Q: What does MACE-MPA-0 (machine-learned potential) give for hafnium germanate (No. 115)?
A: The volume of the unit cell (Z = 1) is 64.71 Å³ and the volume per atom is 10.79 Å³.

Q: What does PET-OMat-S (machine-learned potential) give for Be2Mg3Se2Te3 (No. 160)?
A: The volume of the unit cell (hexagonal axes, 30 atoms) is 805.3 Å³.

Task: estimate the r2SCAN+D4 result for In3NP2 (No. 156).
Answer: volume of the unit cell (Z = 1) 131.8 Å³

Q: What does DFT-PBEsol give for GaIn4Sb5 (No. 44)?
A: The volume of the unit cell is 661.4 Å³ and the number of formula units Z is 2.

Task: estimate the DFT (r2SCAN) result for HfSb2SrTe2 (No. 99).
Answer: volume of the unit cell (6 atoms) 171.9 Å³ and volume per atom 28.65 Å³

Q: What does hybrid DFT (HSE06) give for Hf3Ru2Ga (P4/mmm)?
A: The volume of the unit cell (6 atoms) is 104.1 Å³ and the volume per atom is 17.36 Å³.

Q: What does DFT (r2SCAN) give for FeGaIr2PdTi2Zn (No. 24)?
A: The volume of the unit cell (Z = 4) is 444.5 Å³.

Task: estimate the DFT (LDA) result for GaIn3N4 (No. 6).
Answer: volume of the unit cell 113.5 Å³ and number of formula units Z 1